| Formula | Method | Remark | Result |
|---|---|---|---|
| crystalline Pt₃Ag/amorphous HfSiO₄ | r²SCAN with HSE06 band edges | a learned potential made the glass; doubtful | p-SBH 3.17 eV |
| CrY on amorphous Al2O3 | r²SCAN with HSE06 band edges | a learned potential made the glass; doubtful | p-SBH 4.97 eV |
| Ti₃Pt/amorphous HfO₂ | r²SCAN with HSE06 band edges | a learned potential made the glass; doubtful | p-SBH 4.23 eV |
| tetragonal NbPd₃(112)/orthorhombic BiVO₄(010) stack | r²SCAN+rVV10 with HSE06 band edges | this method failed a lab check: a barrier's change between two metals on one substrate | p-SBH 2.89 eV |
| amorphous Ba₀.₉Ga₀.₁O₁.₀₅–4H-SiC interface | r²SCAN with hybrid band edges | a learned potential made the glass | ΔE_v (barrier for holes from 4H-SiC into Ba₀.₉Ga₀.₁O₁.₀₅) 1.056 eV |
| Zn/amorphous SiO₂ | r²SCAN with HSE06 band edges | a learned potential made the glass; doubtful | p-SBH 5.127 eV |
| AuY/amorphous HfO₂ | r²SCAN with HSE06 band edges | a learned potential made the glass; doubtful | p-SBH 4.39 eV |
| In/amorphous HfO₂ | r²SCAN with HSE06 band edges | a learned potential made the glass; doubtful | p-SBH 3.842 eV |
| crystalline Al₃Re/amorphous HfO₂, with 2 O/nm² at the interface | r²SCAN with HSE06 band edges | a learned potential made the glass; doubtful | p-SBH 4.257 eV |
| crystalline RuTa/amorphous HfO₂ | r²SCAN with HSE06 band edges | a learned potential made the glass; doubtful | p-SBH 3.915 eV |
| Ag₃Mg/amorphous ZrO₂ | r²SCAN with HSE06 band edges | a learned potential made the glass; doubtful | p-SBH 4.283 eV |
| largely disordered BePb/amorphous HfSiO₄, with 7 O/nm² at the interface | r²SCAN with HSE06 band edges | a learned potential made the glass; doubtful | p-SBH 4.165 eV |
| Cd₃Nb/amorphous ZrO₂ | r²SCAN with HSE06 band edges | a learned potential made the glass; doubtful | p-SBH 4.10 eV |
| Ru₃Pt/amorphous HfSiO₄ | r²SCAN with HSE06 band edges | a learned potential made the glass; doubtful | p-SBH 3.96 eV |
| 1L BiOBr on an IrO₂(110) electrode | r²SCAN+rVV10 with HSE06 band edges | the sheet didn't stay whole; this method failed a lab check: a barrier's change between two contacts, against spectra | p-SBH 3.11 eV |
| crystalline TaVN2 on amorphous Al2O3 | r²SCAN with HSE06 band edges | a learned potential made the glass; doubtful | p-SBH 5.15 eV |
| BeHf/amorphous HfO₂ | r²SCAN with HSE06 band edges | a learned potential made the glass; doubtful | p-SBH 4.36 eV |
| crystalline HfYN₂/amorphous HfO₂, with 7 O/nm² at the interface | r²SCAN with HSE06 band edges | a learned potential made the glass; doubtful | p-SBH 2.172 eV |
| CaCd on amorphous Al2O3 | r²SCAN with HSE06 band edges | a learned potential made the glass; doubtful | p-SBH 5.04 eV |
| amorphous Al0.5P0.5O1.71N0.19 on GaN | r²SCAN with hybrid band edges | a learned potential made the glass | ΔE_v (barrier for holes from GaN into Al₀.₅P₀.₅O₁.₇₁N₀.₁₉) 1.48 eV |
| IrTi/amorphous Al₂O₃ | r²SCAN with HSE06 band edges | a learned potential made the glass; doubtful | p-SBH 4.347 eV |
| AuV on amorphous ZrO2 | r²SCAN with HSE06 band edges | a learned potential made the glass; doubtful | p-SBH 3.70 eV |
| crystalline IrZn/amorphous ZrO₂, with 7 O/nm² at the interface | r²SCAN with HSE06 band edges | a learned potential made the glass; doubtful | p-SBH 2.702 eV |
| Nb₃La/amorphous HfO₂ | r²SCAN with HSE06 band edges | a learned potential made the glass; doubtful | p-SBH 4.493 eV |